| crystal | space group | system | measured | theory | calculated band gap [eV] |
|---|---|---|---|---|---|
| ordered CdSb0.75As0.25 | P21, no. 4 | - | - | HSE | 0.5 |
| ZnGaAlSe4 | I-4, no. 82 | - | - | HSE | 3.0 |
| NbTi3N4 | Pmmm | - | - | HISS | 0.0 |
| Zr4AgIn3 | P4/mmm, no. 123 | - | - | r2SCAN+SOC | 0.0 |
| NaCu2U2S6 | P-1 | - | - | HSE | 0.3 |
| Y2Rh3Si | R-3m, no. 166 | - | - | GGA-PBEsol | 0.0 |
| Rb3BaNi2F9 | P-3m1, no. 164 | - | - | HSE | 6.4 |
| Fe3CoNi12 | P4/mmm, no. 123 | - | - | HSE | 0.0 |
| Zn2In2O5 | R3m, no. 160 | - | Zn2In2O5 (phase not stated): band gap 2.9 eV (3.6e+20 carriers per cm³) | HSE | 2.5 |
| La3Zn7Ga4 | C2/m | - | - | r²SCAN | 0.0 |
| C4H5N3O5 | P-1, no. 2 | -3.6% equibiaxial strain in (001), other strain components zero | - | r2SCAN+D3(BJ) | 2.8 |
| SrSc2TiO6 | P-3m1 | on the lattice of SrSc2HfO6 | - | DD-r2SCANH | 3.7 |
| RbLiPbO3 | P21/m, no. 11 | - | - | HSE | 2.7 |
| CsSc3Ru2Sn | I4/mmm | no spin | - | r²SCAN | 0.0 |
| RuZnCd5 | Immm, no. 71 | - | - | r²SCAN | 0.0 |
| ordered ZrS0.5Se0.5Te | R3m, no. 160 | - | - | HISS | 1.0 |